Compound & Symmetry & Theory & Result \\
\hline
ordered InP0.5As0.5 & P-4m2, #115 & SevenNet-l3i5 (machine-learned potential) & volume of the unit cell (4 atoms) 112.1 Å³ \\
BaPtN & P42/mmc, #131 & LAK & volume of the unit cell (Z = 2) 131.2 Å³ \\
OsSbTe & P21/c, #14 & r2SCAN+rVV10 & unit cell volume 268.3 Å³; number of formula units Z 4 \\
SnMo2CGe2 & P3m1, #156 & DFT-PBE & unit cell volume 97.65 Å³; number of formula units Z 1; volume per atom 16.27 Å³ \\
Au2CuSiTe4 & I-4, #82 & optB88-vdW & cell volume 475.3 Å³; number of formula units Z 2 \\
Co6AgRu2Al6 & Fmmm & DFT-PBEsol & unit cell volume 735.9 Å³; number of formula units Z 4 \\
HfIr3 & Pm-3m & vdW-DF-cx & volume of the unit cell 60.95 Å³; number of formula units Z 1 \\
Er2OS2 & P21/c, #14 & DFT-HSE06 & unit cell volume (Z = 4) 372.4 Å³ \\
Y2Ac3Te3 & P63/mcm & r2SCAN+rVV10 & volume of the conventional unit cell (16 atoms) 519.0 Å³ \\
MnGeF6 & P-1, #2 & DFT-PBEsol & cell volume V 106.2 Å³; number of formula units Z 1 \\
Hf2Zr2VN5 & R-3m, #166 & vdW-DF2 & unit cell volume (hexagonal axes) 362.9 Å³; number of formula units Z 3; volume per atom 12.10 Å³ \\
CoGe2 & P-62m, #189 & DFT-PBEsol & conventional cell volume 124.1 Å³; number of formula units Z 3 \\
Hf2SnSiO8 & I-4m2, #119 & MACE-MPA-0 (machine-learned potential) & cell volume 294.6 Å³; number of formula units Z 2; volume per atom 12.28 Å³ \\
HfZrS3Se & Pm, #6 & optPBE-vdW & unit cell volume 145.3 Å³; number of formula units Z 1; volume per atom 24.22 Å³ \\
ScNbSi4 & Amm2, #38 & SevenNet-l3i5 (machine-learned potential) & unit cell volume 190.3 Å³; number of atoms in the cell 12 \\
TiSnO3 & P21/m, #11 & r2SCAN+rVV10 & unit cell volume (10 atoms) 140.4 Å³ \\
Cs2FeH4 & I4/mmm, #139 & SevenNet-0 (machine-learned potential) & unit cell volume 349.7 Å³; number of formula units Z 2 \\
CaPd4In2Sn & R-3m & DFT-PBEsol & unit cell volume (hexagonal axes, Z = 3) 432.5 Å³; volume per atom 18.02 Å³ \\
Mn2Al3In & Fmmm & DFT-PBEsol & unit cell volume (24 atoms) 399.8 Å³ \\
VRuCo2 & P4/mmm & rSCAN & cell volume V (Z = 1) 46.20 Å³ \\
ZrNb3S8 & P-3m1, #164 & rVV10 & unit cell volume 246.9 Å³; number of formula units Z 1; volume per atom 20.57 Å³ \\
TbCdBiTe & P3m1, #156 & DFT-r2SCAN & cell volume V 136.0 Å³; number of formula units Z 1 \\
Ca2AgP & P21/m, #11 & DFT-r2SCAN & volume of the unit cell (Z = 2) 192.1 Å³; volume per atom 24.01 Å³ \\
Sr2CuTaO6 & C2/m & DFT-r2SCAN & unit-cell volume 255.0 Å³; number of formula units Z 2 \\
MgYZn2Al & I-4m2, #119 & DFT (LDA) & unit cell volume 184.9 Å³; number of atoms in the cell 10 \\
AgSe & Pa-3, #205 & DFT-r2SCAN & cell volume (Z = 8) 380.8 Å³ \\
BaLaIO6 & P312 & DFT-r2SCAN & unit cell volume (Z = 1) 160.7 Å³; volume per atom 17.85 Å³ \\
KLuO2 & R-3m & DFT-PBE & cell volume (hexagonal axes, Z = 3) 188.0 Å³ \\
Li5Cd2 & R-3m, #166 & DFT-r2SCAN & unit cell volume (hexagonal axes, 21 atoms) 384.4 Å³ \\
BaPbRhGe2 & Fmm2 & DFT-r2SCAN & conventional cell volume (Z = 4) 475.9 Å³ \\
V3N5 & Cmcm, #63 & DFT-PBEsol & volume of the conventional unit cell 329.4 Å³; number of atoms in the cell 32 \\
KAg2SbS3 & P-1, #2 & r2SCAN+D4 & volume of the unit cell 685.2 Å³; number of formula units Z 4 \\